First-principles data

[r2SCAN with spin–orbit coupling] NaLi2Tl3Br6 [C2/m]: spin-orbit-induced spin splitting in the valence band = 0.00 meV, k-linear spin-splitting coefficient of the valence band = 0.00 eV Å, SOC-induced conduction-band spin splitting = 0.00 meV, conduction-band spin-splitting coefficient α = 0.00 eV Å
[r2SCAN+rVV10] AlSbO3 [P212121]: bulk modulus = 36 GPa
[DFT-r2SCAN] Zn3V2O8 [Cmce]: occupation n_3d per Zn atom = 9.9, occupied Zn 3d band center relative to the valence band maximum = -4.36 eV, occupation n_3d per V atom = 2.9, occupied V 3d band center relative to the valence band maximum = -3.38 eV, occupation n_2p per O atom = 5.0, occupied O 2p band center relative to the valence band maximum = -2.69 eV
[DFT-r2SCAN] orthorhombic yttrium niobium iridium antimonide YNbIr2Sb2 [Pmn21]: formation energy relative to the convex hull = 0.0 meV per atom, atomisation energy per atom = 5.88 eV atom⁻¹, theoretical density = 10.42 g/cm3, DFT+SOC formation energy = -0.879 eV atom⁻¹
[DFT-PBEsol] Ti5Se8 [C2/m], neutral B interstitial, 26-atom cell, Se-rich: energy of formation = 1.89 eV
[DFT-r2SCAN] tetragonal Hf2MoAg intermetallic [P4/mmm]: unscreened intraband plasma energy = 4.82 eV, minimum unscreened plasma energy over polarizations = 4.68 eV, energy of the lowest plasmon mode = 13.79 eV, solar absorptance at zero transmittance = 44 %, luminous transmittance of a 10 nm thick film = 31 %, hyperbolic spectral bandwidth Δ(ħω) = 0.00 eV
[r2SCAN+rVV10] Cu2HgZn2 [I4/mmm]: bulk modulus = 122 GPa
[r2SCAN+U shifted to the HSE06 gap] rhombohedral manganese tin oxide Mn3SnO8 [R-3m]: direct absorption edge (α = 1 μm⁻¹) = 3.72 eV, calculated absorption onset relative to the band gap = 0.14 eV, direct absorption edge (α = 10 μm⁻¹) = 4.12 eV, coefficient of direct absorption for 589 nm light = 0.00 per μm, maximum theoretical PV efficiency for a 0.5-micrometer-thick absorber (direct absorption only) = 0.5 %
[optPBE-vdW] rhombohedral hafnium tin sulfide HfSn2S6 [R-3]: lowest Γ-point phonon frequency excluding acoustic modes (imaginary reported as negative) = 17.01 1/cm
[DFT-r2SCAN] Cu2Ag2AuZn2 [C2/m]: Cu 3d projected DOS at the Fermi level (states/eV per Cu atom) = 0.072, Ag 4d projected DOS at the Fermi level (states/eV per Ag atom) = 0.038, Au 5d projected DOS at the Fermi level (states/eV per Au atom) = 0.052, Zn 3d projected DOS at the Fermi level (states/eV per Zn atom) = 0.005
[DFT-r2SCAN] rhombohedral Pd2CuAg intermetallic [R3m]: interband contribution to ε2 at 3 eV = 9.8, interband contribution to ε2 at 5 eV = 5.4
[DFT-r2SCAN] monoclinic VSbO4 (vanadium antimonate) [P21/c]: unsigned on-site spin magnetic moment (V, w/ SOC) = 1.52 μ_B
[DFT-r2SCAN] tetragonal ScZr2Cu intermetallic [P4mm]: G = 44.2 GPa, Young's modulus (Y) = 114 GPa, Poisson's ratio (μ) = 0.29, theoretical density = 5.92 g/cm3, bulk modulus B = 89.0 GPa, universal anisotropic index = 0.45
[r2SCAN with HSE06 band edges] tetragonal BeCdSi2P4 [I-4], aluminum-on-beryllium substitution: (0/+) defect level above the top of the valence band = 2.02 eV, (0/+) defect level below the bottom of the conduction band = 0.04 eV
[r2SCAN+D4] monoclinic cadmium zinc telluride Cd2ZnTe3 [C2]: formation enthalpy = -0.54 eV atom⁻¹
[r2SCAN+rVV10 shifted to the HSE06 gap] orthorhombic barium lanthanum gallium selenide Ba2LaGaSe5 [Cmc21]: long-wavelength refractive index = 2.44, high-frequency dielectric constant = 5.94, index of refraction n for 589 nm light = 2.66, birefringence in the long-wavelength limit = 0.073, optical anisotropy Δn (589 nm) = 0.148, direct absorption edge (α = 1 μm⁻¹) = 1.93 eV
[DFT-PBEsol] ZrCoRh2 [P4/mmm]: theoretical density = 10.44 g/cm3, energy relative to competing phases = 66 meV per atom, Fermi-level density of states = 1.12 per eV per atom
[TASK] Ga2Te5 [I4/m], Nb substituting for Ga, 25% Nb: cell spin magnetic moment = 1.995 μ_B, maximum spin magnetic moment on a single atom = 1.626 μ_B
[B3LYP] trigonal Ca27RuC26Se9 [P3m1]: total magnetic moment per atom = 0.00 μB/atom
[r2SCAN with spin–orbit coupling] cubic YbB6 (ytterbium hexaboride) [Pm-3m] (remark: The undoped crystal's own electrons and holes change the coefficient by 10 μV/K or more up to 10²¹ per cm³ at 300 K, up to 10²¹ at 600 K and up to 10²¹ at 900 K, and the second set's often at heavier doping and lower temperature too. Those values, of which some even have their sign reversed, hang on the gap, and on giving electrons and holes the same relaxation time. r2SCAN usually makes a gap too narrow; The holes are so heavy that they may hop rather than move in bands, which the calculation assumes): 300 K thermoelectric power (TEP) without doping = -121 μV/K, 600 K thermoelectric power (TEP) without doping = -101 μV/K, 900 K thermoelectric power (TEP) without doping = -91 μV/K
[DFT-r2SCAN] tetragonal Ag3Zn12Ga intermetallic [P4/mmm]: occupation n_4d per Ag atom = 9.8, normalized first moment of the occupied Ag 4d projected density of states about EF = -5.72 eV, occupation n_3d per Zn atom = 10, normalized first moment of the occupied Zn 3d projected density of states about EF = -7.95 eV, occupation n_4s per Ga atom = 1.7, normalized first moment of the occupied Ga 4s projected density of states about EF = -6.59 eV
[DFT-r2SCAN] antifluorite magnesium silicide: energy spacing of the two uppermost valence bands = 0.00 eV
[r2SCAN+rVV10] triclinic NH4B6PO10(OH)4·H2O [P-1]: G = 16.7 GPa, Young's modulus (Y) = 41.6 GPa, Poisson's ratio (μ) = 0.24, theoretical density = 1.99 g/cm3, bulk modulus B = 19.7 GPa, universal anisotropic index = 5.7
[r2SCAN+U] rhombohedral Li2Ni3AsO8 [R-3], at 300 kelvin: median mean free path Λ of thermal energy carriers = 78 nm, median group speed of heat-conducting phonon modes = 4.1 km/s, median phonon lifetime (heat-carrying modes) = 18 ps